Simulation summary

## L10 AuCu [P4/mmm]
PET-OMat-S (machine-learned potential) results
min. optical phonon freq. at Γ (imag. as negative): 147.1 1/cm

## sodium beryllium palladium bromide NaBePdBr5 [#6]
hybrid DFT (HSE06) results
calculated E_gap: 2.1 eV

## LiZrPd2 [P4/mmm]
DFT (r2SCAN) results
density ρ: 7.94 g/cm^3
decomposition energy (negative if stable): 15 meV per atom
cohesive energy of the solid: 4.46 eV atom⁻¹
DOS at the Fermi level: 0.47 per eV per atom

## intermetallic TcIr3 [#194]
DFT-PBEsol results
temperature coefficient of the phonon-limited resistivity at room temperature: 0.37 % per K

## Li2ZrN2 [R-3m]
DFT (r2SCAN) results
mean atomic volume: 11 Å³ per atom

## scandium nickel silicide ScNiSi3 [#65]
r2SCAN+rVV10 results
energy width of the hyperbolic regime: 0.00 eV
CIELAB chroma: 0.00
lightness in CIE L*a*b* colour space: 77
a* (redness/greenness): 0.00
CIE b*: 0.00
lowest plasma energy E_p over electric-field directions: 2.59 eV

## strontium palladium carbide Sr2PdC3 [#164]
DFT (r2SCAN) results
mean atomic volume: 21 Å³ per atom

## B2 MgY, ε = +2.4% along [110], all other strain components zero
DFT (r2SCAN) results
min. optical phonon freq. at Γ (imag. as negative): 213.3 1/cm
e-ph coupling constant: 0.392
electronic mean free path at room temperature: 4.164 nm